Calculated properties

Within r²SCAN, ScAuGe in F-43m is found to have a net spin moment of 0.0 μ_B/atom.
monoclinic ScRhPd<sub>2</sub>H<sub>2</sub> in C2 was studied in r²SCAN, where its net spin moment equals 0.0 μ_B/atom.
Within HSE, tetragonal Lu<sub>3</sub>O<sub>4</sub>Cl in P4/mmm is found to have a net spin moment of 0.0 μ_B/atom.
tetragonal Au<sub>3</sub>NbTe<sub>4</sub> in P-42m was studied in r2SCAN+rVV10, where its net spin moment equals 0.0 μ_B/atom.
rhombohedral Mg<sub>4</sub>O<sub>3</sub>(CN<sub>2</sub>) in R-3m was studied in r²SCAN, where its net spin moment equals 0.0 μ_B/atom.
rhombohedral LaAu<sub>3</sub>In<sub>4</sub> in R-3m was studied in r²SCAN, where its net spin moment equals 0.0 μ_B/atom.
Within r²SCAN, tetragonal Zr<sub>2</sub>Rh<sub>2</sub>Sn in P4/mbm is found to have a net spin moment of 0.0 μ_B/atom.
orthorhombic BaTa<sub>2</sub>S<sub>4</sub> in P2<sub>1</sub>2<sub>1</sub>2<sub>1</sub> was studied in r2SCAN+rVV10, where its net spin moment equals 0.0 μ_B/atom.
MnFeO2(OH)2 in P21 was studied in r²SCAN, where its net spin moment equals 0.0 μ_B/atom.
trigonal Cu<sub>4</sub>TeS<sub>3</sub> in P-3m1 was studied in r2SCAN+rVV10, where its net spin moment equals 0.0 μ_B/atom.
LiMnTe2 in P4/mmm was studied in r²SCAN, where its net spin moment equals 1.0 μ_B/atom.
orthorhombic AgInOCl<sub>2</sub> in Cmcm was studied in r2SCAN+rVV10, where its net spin moment equals 0.0 μ_B/atom.
monoclinic Hf<sub>3</sub>TeSe<sub>2</sub>S<sub>3</sub> in Cm was studied in r2SCAN+rVV10, where its net spin moment equals 0.0 μ_B/atom.
tetragonal Cs<sub>2</sub>KCuO<sub>2</sub> in P4<sub>2</sub>/mnm was studied in r2SCAN+rVV10, where its net spin moment equals 0.0 μ_B/atom.
tetragonal Nd<sub>2</sub>BiN in P4/nmm was studied in r2SCAN+rVV10 (remark: 4f moments left out), where its net spin moment equals 0.0 μ_B/atom.
Within HSE, K2O in I41/amd is found to have a net spin moment of 0.0 μ_B/atom.
Within r²SCAN, orthorhombic TiSnO<sub>4</sub> in Pnc2 is found to have a net spin moment of 0.0 μ_B/atom.
ellisite (Tl<sub>3</sub>AsS<sub>3</sub>) in R3m was studied in r2SCANh, where its net spin moment equals 0.0 μ_B/atom.
tetragonal GdLuSc<sub>2</sub>Al<sub>4</sub> in P4/mmm was studied in r²SCAN, where its net spin moment equals 0.9 μ_B/atom.
Within GGA-PBE, cubic LaSe<sub>3</sub> in Pm-3m is found to have a net spin moment of 0.0 μ_B/atom.
Within r2SCAN+rVV10, Tl2SiF6 in Fm-3m is found to have a net spin moment of 0.0 μ_B/atom.
Within r²SCAN, rhombohedral Zr<sub>2</sub>Ru<sub>3</sub>Si in R-3m is found to have a net spin moment of 0.0 μ_B/atom.
Within r2SCAN+rVV10, monoclinic Rb<sub>2</sub>Li<sub>4</sub>Zn<sub>2</sub>Te<sub>7</sub> in C2/m is found to have a net spin moment of 0.0 μ_B/atom.
Within r²SCAN, ThRuTe in F-43m is found to have a net spin moment of 0.0 μ_B/atom.
ilmenite silver antimonate in R-3 was studied in r2SCAN+rVV10, where its net spin moment equals 0.0 μ_B/atom.
Within r2SCAN+rVV10, HgCd2Br6 in C222 is found to have a net spin moment of 0.0 μ_B/atom.
Within HSE06+D3, rhombohedral antimony trifluoride (SbF<sub>3</sub>) in R-3 is found to have a net spin moment of 0.0 μ_B/atom.
AcRhSb in Pnma was studied in r²SCAN, where its net spin moment equals 0.0 μ_B/atom.
Within HSE06+D3, hexagonal antimony trichloride (SbCl<sub>3</sub>) in P6<sub>3</sub>/mmc is found to have a net spin moment of 0.0 μ_B/atom.
Within r2SCAN+rVV10, tetragonal Cd<sub>3</sub>ZnAl<sub>8</sub>Te<sub>16</sub> in P-4 is found to have a net spin moment of 0.0 μ_B/atom.
Within GGA-PBEsol, cubic SrGe<sub>3</sub> in Pm-3m is found to have a net spin moment of 0.0 μ_B/atom.
orthorhombic TlCuHfSe<sub>3</sub> in Cmcm was studied in HSE, where its net spin moment equals 0.0 μ_B/atom.